Computed values

| Formula | Symmetry | Case | Functional | Remark | Result |
|---|---|---|---|---|---|
| tetragonal BaSr2CaMg4Co4Cd8 | I4/mmm, #139 | - | HSEsol | - | computed band gap 0.00 eV |
| C34H26O4 | P-1 | - | r2SCAN+rVV10 | - | average volume per atom 9.1 Å³/atom |
| C22H12Cl2N2O | P-1 | - | HSE06 | - | computed smallest valence-to-conduction band separation at the same k-point 2.84 eV; computed Eg (with SOC) 2.84 eV |
| amorphous arsenic-tellurium-selenium (11 at.% As, 59 at.% Te and 30 at.% Se) | - | - | r2SCAN+rVV10 | a learned potential made the glass | harmonic lattice specific heat CV at 100 K 0.187 J g⁻¹ K⁻¹; harmonic lattice specific heat CV at 150 K 0.209 J g⁻¹ K⁻¹; harmonic lattice specific heat CV at 200 K 0.218 J g⁻¹ K⁻¹; harmonic lattice specific heat CV at 250 K 0.223 J g⁻¹ K⁻¹; harmonic lattice specific heat CV at 300 K 0.226 J g⁻¹ K⁻¹; harmonic lattice specific heat CV at 400 K 0.229 J g⁻¹ K⁻¹ |
| ZrGeTe3Se | Cmc21 | - | r2SCAN+rVV10 | - | area-normalized exfoliation energy 19.9 meV/Å^2; energy of exfoliation 69 meV/atom; single-layer ionization energy (IE) 5.07 eV |
| orthorhombic K2Mn3(SO4)3(OH)2·2H2O | Cmc2_1, #36 | - | r2SCAN+U | - | 300 K effective density of valence-band states NV 8.9e+20 cm⁻³; energy separation to the next valence band of the same spin 0.00 eV; splitting between the highest spin-up and highest spin-down valence states 0.05 eV |
| trigonal Ti8Al4CN3 | P-3m1, #164 | - | r²SCAN | - | ΔHf -1.16 eV/atom |
| orthorhombic Ba2ZnO3 | Cmc2_1, #36 | - | rigid-ion Morse (force field) | doubtful | bulk modulus K 56 GPa |
| monoclinic Cu4SnPbTe6 | Cm, #8 | - | LDA | - | DOS within ~0.4 eV of EF 0.337 states/eV per atom |
| CsPuTe2 | R-3m | - | r2SCAN+rVV10 | - | DOS-weighted average of E − E_VBM over occupied Te 5s states -10.82 eV; n(Te 5p) per atom summed over filled states 4.6; DOS-weighted average of E − E_VBM over occupied Te 5p states -2.30 eV |
| Hf2Ga | I4/mcm | - | PBEsol | - | index of refraction at 589 nm 2.876; optical extinction coefficient at a wavelength of 193 nm 2.531 |
| interface between HfSi2(010) and Si(001) | - | - | HSE06 | an idealized interface; the same calculation in r2SCAN failed its lab check | Schottky barrier height for electrons 0.28 eV; ΦBp 0.88 eV |
| cubic La2Pd2O7 | Fd-3m, #227 | - | r²SCAN | - | electron Fröhlich coupling constant 1.27; electron polaron binding energy Ep 51 meV; electron polaron mass 1.4 m_e; Fröhlich electron-phonon coupling parameter for holes 1.67; polaron binding energy Ep (holes) 68 meV; m_pol (holes) 2.5 m_e |
| LaAuIn6 | P4/mmm | - | r²SCAN | - | In–In nearest-neighbor distance 2.69 Å; nearest-neighbour bond length d(Au–In) 2.87 Å; nearest-neighbour bond length d(La–In) 3.72 Å |
| wurtz-stannite Cu2MnSiS4 | - | at 600 kelvin | r²SCAN | - | lattice thermal conductivity along the a axis 2.1 W m⁻¹ K⁻¹; b-axis lattice thermal conductivity 1.9 W m⁻¹ K⁻¹; κ_lat (c axis) 2.3 W m⁻¹ K⁻¹ |
| orthorhombic SrGaAlTeSe3 | Aem2, #39 | - | PET-OMAD-S (machine-learned potential) | - | ΔHf -1.04 eV/atom |
| SrIr3Al2 | P6/mmm | - | r²SCAN | - | maximum ρλ over the transport axes 20.0 ×10⁻¹⁶ Ω m² |
| monoclinic ScAsSe3 | P2_1/m, #11 | - | PBEsol | - | orientationally averaged effective hole mass (harmonic average) 0.507 m_e; isotropic shear modulus μ (Hill approximation) 21.33 GPa; E_VRH 53.94 GPa; Poisson's ratio (Voigt–Reuss–Hill average) 0.264; longitudinal sound velocity vl (polycrystalline) 3.659 km/s |
| rhombohedral K8H3O | R-3m, #166 | - | r2SCAN+rVV10 | - | area-normalized exfoliation energy 31.7 meV/Å^2 |
| alpha-cristobalite GeO2 | P4_12_12, #92 | neutral germanium monovacancy, 24 atoms per supercell | PBEsol | - | computed energy separation between the highest filled and lowest empty states 1.196 eV |
| tetragonal MoCuNi2 | I4/mmm, #139 | - | r²SCAN | - | product of resistivity and electron mean free path along the c direction 8.708 10⁻¹⁶ Ω m² |
| tetragonal Sr3GeO5 | P4/ncc, #130 | - | r²SCAN | - | energy above the convex hull 6 meV/atom; atomisation energy per atom 5.40 eV/atom; theoretical density 4.96 g/cm^3 |
| CaZnOS | P63mc | - | PBEsol | - | ΔHf -1.93 eV/atom |
| LaRh2B2 | Fddd | - | r²SCAN | - | elastic constant C44 42.0 GPa; elastic constant C55 82.6 GPa; elastic constant C66 38.8 GPa |